{"formula": "Ta3WO8", "sg": "P2/m", "xc": "PET-OMat-S (machine-learned potential)", "remark": "doubtful: it relaxed to a cell whose proportions differ from the given one's by over 8%", "unit-cell volume [Å³]": 147.2, "number of formula units Z": 1}
{"formula": "Sc3Ta2InB8Sb", "sg": "P3m1", "xc": "DFT-r2SCAN", "unit cell volume [Å³]": 183.0, "number of formula units Z": 1}